1. PdCu2 (space group P-3m1): DFT (r2SCAN) E_f 0.0 eV atom⁻¹